First-principles data

| Formula | Space group | Functional | Remark | Result |
|---|---|---|---|---|
| Rb3LuGe3O9 | P63/mmc | r²SCAN | - | net magnetic moment 0.00 μB per formula unit |
| half-Heusler PtSbSc | - | r²SCAN | - | total magnetization per formula unit 0.00 μB |
| CoInLa5 | P4/mmm | r²SCAN | - | total spin moment 0.00 μB per formula unit |
| Mn2PdS4 | Fd-3m | r²SCAN | - | total spin moment per formula unit 6.08 μB |
| Al3Ru2Ti3 | Pmm2 | GGA-PBE | another spin order may be lower | total magnetic moment 0.57 μB per formula unit |
| MgO10V5 | P1 | r2SCAN+U+rVV10 | - | magnetic moment per formula unit 7.00 μB |
| VOF2 | Imm2 | HSE06+D3 | another spin order may be lower | magnetic moment 1.0 μB per formula unit |
| In2SbTa2W15 | Amm2 | r²SCAN | - | magnetic moment per formula unit 0.00 μB |
| FeGeO3 (iron metagermanate) | P1 | r2SCAN+U | - | total spin moment 0.00 μB/formula unit |
| Al2Co4CrOs | R-3m | LDA+SOC | another spin order may be lower | total magnetic moment 7.11 μB/formula unit |
| CuMn2Pb | F-43m | GGA-PBEsol | - | net magnetic moment 0.45 μB/formula unit |
| Rh3PtH | Pm-3m | r²SCAN | the magnetic order is undecided | total spin moment per formula unit 0.00 μB |
| BiCdO2I | Cmcm | r2SCAN+D4 | - | total magnetic moment per formula unit 0.00 μB |
| AsC2Mn4Zn | P-6m2 | r²SCAN | - | magnetic moment per formula unit 0.00 μB |
| FeSi (iron monosilicide) | P6/mmm | PW91 | other calculations of this phase find no net moment | M_tot 1.12 μB per formula unit |
| CoFe7SnTa3 | R3m | r²SCAN | another spin order may be lower | total magnetic moment per formula unit 15.65 μB |
| FeNi2Se4 | C2/m | HSE | doubtful | total magnetization per formula unit 1.84 μB |
| Co5Rh | P-62m | HSE12 | doubtful: it relaxed to a cell whose proportions differ from the given one's by over 8%; another spin order may be lower | total magnetic moment per formula unit 11.65 μB |
| Ba2O6RuTi | P4/mmm | GGA-PBE | doubtful; another spin order may be lower | total spin moment 0.70 μB per formula unit |
| Sc2CuGeO5 | P3m1 | LDA | - | magnetic moment 0.06 μB per formula unit |
| S6SnTaV | P-31m | LDA | not the ground state | net moment per formula unit 0.39 μB |
| Ti8Co2PdSb4 | I-42m | r²SCAN | - | magnetic moment 0.00 μB/formula unit |
| A15 AlV3 | - | r²SCAN | - | magnetic moment 0.00 μB/formula unit |
| Br7CsGaSb | Pnma | r2SCAN+rVV10 | - | magnetic moment 0.00 μB per formula unit |
| LiN4Ta3 | Pmma | r²SCAN | - | total spin moment 0.00 μB per formula unit |
| Ge6Ru7U4 | Im-3m | r²SCAN | - | magnetic moment 6.6 μB/formula unit |
| FeMn2Ni8Pt | Cm | HSE12s | doubtful: the run may have ended in a false, metastable or unconverged electronic or spin state; another spin order may be lower | magnetic moment 20.14 μB per formula unit |
| COs2SiU | Cmcm | r²SCAN | - | magnetic moment per formula unit 0.00 μB |
| Al4Cu4MoO32S7 | Cm | r2SCANh | - | total magnetic moment per formula unit 0.00 μB |
| AsFeNi5 | P4/mmm | GGA-PBEsol | other calculations of this phase find no net moment | total spin moment 4.73 μB per formula unit |
| perovskite potassium nickel trifluoride | Pm-3m | RPBE | in its own antiferromagnetic order | magnetic moment 0.00 μB/formula unit |
| Al3Ga2O11SrTa | P63mc | r²SCAN | - | total spin moment 0.00 μB per formula unit |